{"compound": "InSnTe2", "space_group": "R-3m", "method": "r2SCAN+rVV10", "spectral bandwidth of optical hyperbolicity [eV]": 0.00, "metric chroma (C*)": 6, "CIE L*": 86, "a* value": -4, "b* value": 4, "minimum principal-axis plasma energy ħω_p,min [eV]": 4.65}
{"compound": "Ba4In2O5Cl4", "space_group": "P4/mmm", "method": "HSE06", "calculated band gap [eV]": 2.70}
{"compound": "TaCu2Ga", "space_group": "Fm-3m", "method": "rSCAN", "average Fermi velocity [10⁵ m/s]": 4.472}
{"compound": "Th3PoO8", "space_group": "Pm-3m", "method": "HSE06", "calculated band gap [eV]": 3.56}